First-principles data

r²SCAN run on Co₂GaSn in Fm-3m finished: net magnetic moment = 1.5 μB/formula unit
r²SCAN run on NiRu₃Ti₄ in Pmmm finished: net magnetic moment = 0.00 μB/formula unit
r²SCAN run on O₁₄Si₄SrTa₂ in P2₁ finished: total magnetic moment = 0.00 μB per formula unit
r2SCAN+U run on CrO₆Y₂Zn in P-1 finished: total spin moment = 2.0 μB per formula unit
r2SCAN+rVV10 run on Bi₂Fe₄O₉ in Pbam (remark: in its own antiferromagnetic order) finished: total magnetic moment = 0.00 μB/formula unit
r²SCAN run on FeIr₂Sc in Fm-3m finished: magnetic moment = 4.73 μB/formula unit
r²SCAN run on PdSb₂U in P4/nmm finished: net moment per formula unit = 0.00 μB
HSE06 run on GeO₅Sr₃ in P4/ncc finished: net magnetic moment = 0.00 μB/formula unit
BLYP run on CrCs₂F₆ in Fm-3m finished: net moment = 2.00 μB per formula unit
PBE+U run on Ag₂Eu₂Ge₃ in Cmcm (remark: another spin order may be lower) finished: total spin moment per formula unit = 14.17 μB
r²SCAN run on Ir₃RhV₂ in Cmmm finished: net moment per formula unit = 0.84 μB
OFR2 run on Pt₂Se₅Te₃V₂ in P3m1 (remark: another spin order may be lower) finished: net magnetic moment = 2.79 μB/formula unit